{"compound": "Co₃Rh", "space_group": "Pmm2", "method": "r2SCAN", "convex hull distance ΔE_hull [meV atom⁻¹]": 45, "cohesive energy per atom [eV per atom]": 4.88, "Fermi-level density of states [per eV per atom]": 0.65, "band-structure Sommerfeld coefficient γ_band [mJ/(mol K²)]": 6.16, "volumetric mass density [g/cm^3]": 9.85}
{"compound": "Ca₂GaGeAs", "space_group": "P2₁/m", "method": "r2SCAN+rVV10", "convex hull distance ΔE_hull [meV atom⁻¹]": 110, "cohesive energy per atom [eV per atom]": 3.74, "Fermi-level density of states [per eV per atom]": 0.02, "band-structure Sommerfeld coefficient γ_band [mJ/(mol K²)]": 0.25, "volumetric mass density [g/cm^3]": 3.87}
{"compound": "Ni2SSe2", "space_group": "R-3m", "method": "PBEsol+DMFT", "Sommerfeld parameter γ [mJ/(mol K²)]": 9.050}
{"compound": "Zr₄Rh₇Ge₆", "space_group": "Im-3m", "method": "r2SCAN", "convex hull distance ΔE_hull [meV atom⁻¹]": 0.0, "cohesive energy per atom [eV per atom]": 5.86, "Fermi-level density of states [per eV per atom]": 0.31, "band-structure Sommerfeld coefficient γ_band [mJ/(mol K²)]": 12.4, "volumetric mass density [g/cm^3]": 9.32}
{"compound": "HfV2N", "space_group": "P4/nmm", "method": "PBEsol+DMFT", "Sommerfeld parameter γ [mJ/(mol K²)]": 12.392}
{"compound": "Ba₂TiSeS₃", "space_group": "Immm", "method": "r2SCAN+rVV10", "convex hull distance ΔE_hull [meV atom⁻¹]": 78, "cohesive energy per atom [eV per atom]": 5.07, "Fermi-level density of states [per eV per atom]": 0.03, "band-structure Sommerfeld coefficient γ_band [mJ/(mol K²)]": 0.56, "volumetric mass density [g/cm^3]": 4.49}
{"compound": "Hf₄CuZn", "space_group": "P4/mmm", "method": "r2SCAN", "convex hull distance ΔE_hull [meV atom⁻¹]": 2, "cohesive energy per atom [eV per atom]": 5.31, "Fermi-level density of states [per eV per atom]": 0.57, "band-structure Sommerfeld coefficient γ_band [mJ/(mol K²)]": 8.04, "volumetric mass density [g/cm^3]": 12.25, "DFT+SOC formation energy [eV per atom]": -0.178}
{"compound": "Pd₂PtBi₄", "space_group": "C2/m", "method": "r2SCAN+rVV10", "convex hull distance ΔE_hull [meV atom⁻¹]": 46, "cohesive energy per atom [eV per atom]": 3.85, "Fermi-level density of states [per eV per atom]": 0.42, "band-structure Sommerfeld coefficient γ_band [mJ/(mol K²)]": 6.86, "volumetric mass density [g/cm^3]": 12.19, "DFT+SOC formation energy [eV per atom]": -0.177}
{"compound": "Ta₄Nb₅V", "space_group": "P4/mmm", "method": "r2SCAN", "convex hull distance ΔE_hull [meV atom⁻¹]": 39, "cohesive energy per atom [eV per atom]": 6.85, "Fermi-level density of states [per eV per atom]": 1.28, "band-structure Sommerfeld coefficient γ_band [mJ/(mol K²)]": 30.1, "volumetric mass density [g/cm^3]": 11.62, "DFT+SOC formation energy [eV per atom]": 0.012}
{"compound": "SrIr3Ge2", "space_group": "P6/mmm", "method": "r2SCAN, harmonic, at constant volume", "C_V(298 K) from r2SCAN harmonic phonons [J/(mol K)]": 142.8}
{"compound": "CaCu₆Sn₂", "space_group": "P4/mmm", "method": "r2SCAN", "convex hull distance ΔE_hull [meV atom⁻¹]": 91, "cohesive energy per atom [eV per atom]": 3.65, "Fermi-level density of states [per eV per atom]": 0.33, "band-structure Sommerfeld coefficient γ_band [mJ/(mol K²)]": 6.93, "volumetric mass density [g/cm^3]": 7.18, "DFT+SOC formation energy [eV per atom]": -0.097}
{"compound": "RhCuGe", "space_group": "P4/nmm", "method": "r2SCAN", "convex hull distance ΔE_hull [meV atom⁻¹]": 55, "cohesive energy per atom [eV per atom]": 4.72, "Fermi-level density of states [per eV per atom]": 0.14, "band-structure Sommerfeld coefficient γ_band [mJ/(mol K²)]": 0.99, "volumetric mass density [g/cm^3]": 9.85}
{"compound": "Cr₅Rh₆Ir", "space_group": "Immm", "method": "r2SCAN", "cohesive energy per atom [eV per atom]": 4.93, "Fermi-level density of states [per eV per atom]": 0.82, "band-structure Sommerfeld coefficient γ_band [mJ/(mol K²)]": 23.2, "volumetric mass density [g/cm^3]": 10.88, "DFT+SOC formation energy [eV per atom]": -0.167}
{"compound": "Pd4Cu3In", "space_group": "P4/mmm", "method": "r2SCAN", "convex hull distance ΔE_hull [meV atom⁻¹]": 3, "cohesive energy per atom [eV per atom]": 4.11, "Fermi-level density of states [per eV per atom]": 0.24, "band-structure Sommerfeld coefficient γ_band [mJ/(mol K²)]": 4.48, "volumetric mass density [g/cm^3]": 10.69}
{"compound": "Cu₄AuZn₃", "space_group": "Pmma", "method": "r2SCAN", "convex hull distance ΔE_hull [meV atom⁻¹]": 19, "cohesive energy per atom [eV per atom]": 3.03, "Fermi-level density of states [per eV per atom]": 0.26, "band-structure Sommerfeld coefficient γ_band [mJ/(mol K²)]": 4.96, "volumetric mass density [g/cm^3]": 10.31, "DFT+SOC formation energy [eV per atom]": -0.110}
{"compound": "ScNiCoIn", "space_group": "F-43m", "method": "PBEsol+DMFT", "Sommerfeld parameter γ [mJ/(mol K²)]": 17.476}